r2SCAN+rVV10 gives Rb2HgZrCl6 (R-3, No. 148) a mean Bader charge (Rb) of 0.89 e, a mean Bader charge (Hg) of 0.02 e, a mean Bader charge (Zr) of 2.45 e and a mean Bader charge (Cl) of -0.71 e. r2SCAN+U gives LuNiF6 (C2/m) a mean Bader charge (Lu) of 2.41 e, a mean Bader charge (Ni) of 1.81 e and a mean Bader charge (F) of -0.70 e. r2SCAN+rVV10 gives 1T-PdTe2 a mean Bader charge (Pd) of -0.17 e and a mean Bader charge (Te) of 0.08 e. r2SCAN+rVV10 gives C9H14Br2O2 (P-1, No. 2) a mean Bader charge (C) of 0.22 e, a mean Bader charge (H) of 0.04 e, a mean Bader charge (O) of -1.09 e and a mean Bader charge (Br) of -0.18 e. r²SCAN gives Pd7Bi2SbAs2 (I4/mmm, No. 139) a mean Bader charge (Pd) of -0.24 e, a mean Bader charge (Bi) of 0.45 e, a mean Bader charge (Sb) of 0.56 e and a mean Bader charge (As) of 0.13 e. r²SCAN gives SrMgAu2Sn (I-4m2, No. 119) a mean Bader charge (Sr) of 1.45 e, a mean Bader charge (Mg) of 1.53 e, a mean Bader charge (Au) of -1.47 e and a mean Bader charge (Sn) of -0.04 e. r2SCAN+rVV10 predicts that La3NSe2 (C2/c, No. 15) has a mean Bader charge (La) of 1.56 e, a mean Bader charge (N) of -1.87 e and a mean Bader charge (Se) of -1.41 e. r²SCAN gives Y3Ag2Si4 (C2/m, No. 12) a mean Bader charge (Y) of 1.71 e, a mean Bader charge (Ag) of -0.95 e and a mean Bader charge (Si) of -0.81 e. r²SCAN gives CsLi7(P2O7)2 (P-1, No. 2) a mean Bader charge (Cs) of 0.91 e, a mean Bader charge (Li) of 0.91 e, a mean Bader charge (P) of 3.87 e and a mean Bader charge (O) of -1.62 e. r2SCAN+rVV10 gives RbRuCl6 (R-3m) a mean Bader charge (Rb) of 0.89 e, a mean Bader charge (Ru) of 1.58 e and a mean Bader charge (Cl) of -0.41 e. r²SCAN predicts that Ba2MgSn3 (Cm) has a mean Bader charge (Ba) of 1.23 e, a mean Bader charge (Mg) of 1.29 e and a mean Bader charge (Sn) of -1.25 e. r²SCAN gives Sc2Ir3Al (P63/mmc) a mean Bader charge (Sc) of 1.62 e, a mean Bader charge (Ir) of -1.76 e and a mean Bader charge (Al) of 2.04 e. r²SCAN predicts that cation-ordered wurtzite Zn3WN4 has a mean Bader charge (Zn) of 1.16 e, a mean Bader charge (W) of 2.49 e and a mean Bader charge (N) of -1.49 e. r²SCAN gives SrCu2Al5 (Immm) a mean Bader charge (Sr) of 1.33 e, a mean Bader charge (Cu) of -2.79 e and a mean Bader charge (Al) of 0.85 e. r2SCAN+U gives AcBiCr2O6 (R3, No. 146) a mean Bader charge (Bi) of 1.91 e, a mean Bader charge (Cr) of 1.86 e, a mean Bader charge (Ac) of 2.29 e and a mean Bader charge (O) of -1.32 e. r2SCAN+rVV10 predicts that BiPdCl6 (C2/m, No. 12) has a mean Bader charge (Bi) of 1.75 e, a mean Bader charge (Pd) of 0.92 e and a mean Bader charge (Cl) of -0.44 e. r2SCAN+U gives Nd2CuO4 (Cmce, No. 64) a mean Bader charge (Nd) of 2.16 e, a mean Bader charge (Cu) of 1.15 e and a mean Bader charge (O) of -1.37 e. r²SCAN predicts that V2Co3B2 (Cmmm, No. 65) has a mean Bader charge (V) of 1.22 e, a mean Bader charge (Co) of -0.20 e and a mean Bader charge (B) of -0.91 e. r²SCAN gives MgMnIr4Ga2 (P4/mmm, No. 123) a mean Bader charge (Mg) of 1.63 e, a mean Bader charge (Mn) of 0.99 e, a mean Bader charge (Ir) of -1.05 e and a mean Bader charge (Ga) of 0.79 e. r2SCAN+rVV10 predicts that Sr2BiSe4 (Pbam) has a mean Bader charge (Sr) of 1.51 e, a mean Bader charge (Bi) of 1.17 e and a mean Bader charge (Se) of -1.05 e. r²SCAN gives Nb4Fe4Si7 (I4/mmm, No. 139) a mean Bader charge (Nb) of 1.01 e, a mean Bader charge (Fe) of -0.33 e and a mean Bader charge (Si) of -0.39 e. r2SCAN+rVV10 predicts that Rb2K2HgSb2 (R-3m, No. 166) has a mean Bader charge (Rb) of 0.74 e, a mean Bader charge (K) of 0.76 e, a mean Bader charge (Hg) of -0.52 e and a mean Bader charge (Sb) of -1.23 e. r2SCAN+rVV10 gives AlNSBr3 (P2_1/c, No. 14) a mean Bader charge (Al) of 2.40 e, a mean Bader charge (N) of -1.56 e, a mean Bader charge (S) of 1.40 e and a mean Bader charge (Br) of -0.74 e. r2SCAN+U+rVV10 gives Rb3Tl3CuCl8 (C2/m, No. 12) a mean Bader charge (Rb) of 0.86 e, a mean Bader charge (Tl) of 0.73 e, a mean Bader charge (Cu) of 1.08 e and a mean Bader charge (Cl) of -0.73 e.